[r²SCAN] Co1 Sc2 (I4/mcm, no. 140): volume of the unit cell (12 atoms) = 224.8 Å³
[LDA] Cr2 Mo1 N4 V1 (P3m1, no. 156): cell volume = 67.24 Å³, number of atoms in the cell = 8
[MACE-MPA-0+D3(BJ) (machine-learned potential)] Br2 Ca1 O4 (Ccce, no. 68): unit cell volume = 479.2 Å³, number of formula units Z = 4
[rev-vdW-DF2] GeI2 (R-3m): cell volume (hexagonal axes) = 323.3 Å³, number of formula units Z = 3, volume per atom = 35.92 Å³
[r2SCAN+U] Co4 F10 Mg1 (C2, no. 5): unit-cell volume = 341.1 Å³, number of formula units Z = 2
[HSE] ordered Al2In0.5Ga0.5N (P-6m2, no. 187): volume of the conventional unit cell = 109.0 Å³, number of atoms in the cell = 8
[GGA-PBE] Al5 Ga3 N8 (P-4, no. 81): unit-cell volume = 176.9 Å³, number of formula units Z = 1, volume per atom = 11.06 Å³
[r²SCAN] Au3 Sn4 U3 (I-43d, no. 220): conventional cell volume (40 atoms) = 996.4 Å³, volume per atom = 24.91 Å³